Calculated properties

ScTaNb4 (space group P-1, No. 2) was studied in r2SCAN, where its elastic constant C11 equals 221 GPa, its elastic constant C12 equals 101 GPa, its elastic constant C13 equals 119 GPa, its elastic constant C22 equals 201 GPa, its elastic constant C23 equals 115 GPa and its elastic constant C33 equals 184 GPa.

MgAg2In (space group P63/mmc, No. 194) was studied in r2SCAN, where its average QTAIM charge of Mg equals 1.56 e, its average QTAIM charge of Ag equals -0.86 e and its average QTAIM charge of In equals 0.17 e.

ScGa2N3 (space group Imm2) was studied in mTASK, where its electron band mass equals 0.32 m₀.

Ba2YSbO6 (space group Fm-3m, No. 225) (lattice parameters set to Ba2ScSbO6 values) was studied in r2SCAN, where its calculated smallest direct gap equals 5.391 eV.

CsTaN2 (space group Fd-3m) (on the lattice of CsVN2) was studied in HSE06, where its calculated smallest direct gap equals 3.906 eV.

Within r²SCAN+rVV10, Sr2MgTeO6 (space group C2/m, No. 12) is found to have a total magnetic moment per atom of 0.00 μB per atom.

La4AuTe3 (space group Pm-3m, No. 221) was studied in r2SCAN, where its V/N equals 33.4 A^3/atom.

CaEu(OH)2Br2 (space group P3m1, No. 156) was studied in r2SCAN, where its hull distance equals 3 meV/atom, its cohesive energy of the solid equals 4.32 eV/atom and its density ρ equals 4.35 g/cm^3.

Cu2ZnSiS3Te (space group Cm, No. 8) was studied in PET-OMat-S (machine-learned potential), where its lowest Γ-point phonon frequency excluding acoustic modes (imaginary reported as negative) equals 64.02 cm^-1.

Within r²SCAN+U, Rb2NiRhF6 (space group I4/mmm) is found to have a total magnetic moment per atom of 0.00 μB per atom.

A Zr-on-Si substitution in β-trisilicon tetranitride was studied in HSE06, where its net magnetic moment of the defect with charge 0 equals 0 Bohr magnetons and its net magnetic moment of the defect with charge -1 equals 1 Bohr magnetons.

Within r2SCAN, a (2 1 0) slab of B1 zinc(II) oxide (ZnO termination above ZnO) is found to have a surface energy per unit area of 1.28 J m-2.

Within r²SCAN+rVV10, La2GeS (space group I41/amd) is found to have an elastic constant C11 of 160 GPa, an elastic constant C12 of 25.4 GPa, an elastic constant C13 of 22.4 GPa, an elastic constant C33 of 162 GPa, an elastic constant C44 of 28.0 GPa and an elastic constant C66 of 31.8 GPa.

The (0001) surface of Nb2GaC (space group R3m) (ending in Ga over Nb and C) was studied in r2SCAN, where its electron work function equals 4.27 eV.

Within r²SCAN+rVV10 with HSE06 band edges, monolayer Mo0.25W0.75Se2 stacked on monolayer PtSeS (remark: this method failed a lab check: barrier for holes) is found to have a valence band lineup (PtSeS measured from Mo0.25W0.75Se2) of -1.275 eV.

amorphous 57Al2O3–43Bi2O3 (mol%) was studied in r²SCAN+rVV10 (remark: a learned potential made the glass), where its density ρ equals 6.14 g/cm^3.

Within r2SCAN, ZrAgZn2 (space group Fm-3m) is found to have a formation enthalpy of -0.18 eV/atom.

Within r2SCAN, Mg3B2N4 (space group P42/n, No. 86) is found to have a calculated VBM–CBM gap of 3.44 eV.

Within HSEsol, tetragonal SrCuO2 (+0.75% uniaxial deformation along [100]) is found to have a lowest Γ-point phonon frequency excluding acoustic modes (imaginary reported as negative) of 157.5 cm^-1.

molybdenum dinitride (space group P63/mmc, No. 194) was studied in r²SCAN with spin–orbit coupling (remark: The undoped crystal's own electrons and holes change the coefficient by 10 μV/K or more up to 10¹⁸ per cm³ at 900 K, and the second set's often at heavier doping and lower temperature too. Those values hang on the gap, and on giving electrons and holes the same relaxation time. r2SCAN usually makes a gap too narrow. HSE06 gives these bands a gap of 1.50 eV), where its carrier concentration n = p in the undoped material at 600 K equals 2.4e+15 per cm³ and its carrier concentration n = p in the undoped material at 900 K equals 2.2e+17 per cm³.

Within LDA, Cd2Sn2BiAs3 (space group C2, No. 5) is found to have a V/N of 29.1 A^3/atom.

Ni3Fe2Sb(PO4)6 (space group R3) was studied in r²SCAN+U, where its total magnetic moment per atom equals 0.14 μB per atom.

CaRh2Al (space group P4/mmm, No. 123) was studied in r2SCAN, where its imaginary dielectric function ε2 (interband only) at 0.5 eV equals 24, its imaginary dielectric function ε2 (interband only) at 0.75 eV equals 31, its imaginary dielectric function ε2 (interband only) at 1 eV equals 31, its imaginary dielectric function ε2 (interband only) at 1.25 eV equals 28, its imaginary dielectric function ε2 (interband only) at 1.5 eV equals 21 and its imaginary dielectric function ε2 (interband only) at 2 eV equals 16.

Within PET-OMat-S (machine-learned potential), VPdS2 (space group P-6m2) is found to have a lowest Γ-point phonon frequency excluding acoustic modes (imaginary reported as negative) of 96.73 cm^-1.